Calculated properties

[r²SCAN+U+rVV10] F6 Li2 V1 (No. 148) (remark: the magnetic order is undecided): largest atomic moment = 0.79 μB, magnetisation = 0.12 T, lead of parallel spins over the best other order = 0.0 meV per magnetic atom
[DFT-r2SCAN] C1 Co1 Pa1 (No. 131): largest atomic moment = 1.28 μB, magnetisation = 0.00 T, size of the spin polarisation at Fermi level = 0.00 %, lead of parallel spins over the best other order = -29.6 meV per magnetic atom
[r²SCAN+U] V5SiO12 (P2/m): largest atomic moment = 0.78 μB, magnetisation = 0.00 T, lead of parallel spins over the best other order = -6 meV per magnetic atom
[r²SCAN+U] As2 Co2 O5 (No. 56) (remark: the magnetic order is undecided): largest atomic moment = 2.60 μB, magnetisation = 0.00 T, lead of parallel spins over the best other order = -1 meV per magnetic atom